{"compound": "Ba2Au3Si", "space_group": "Pmm2", "method": "vdW-DF-cx", "N(E) within ~0.2 eV of EF [states/eV per atom]": 0.575}
{"compound": "Ir4PdPt3", "space_group": "I4/mmm", "method": "HSEsol", "N(E) within ~0.2 eV of EF [states/eV per atom]": 0.906}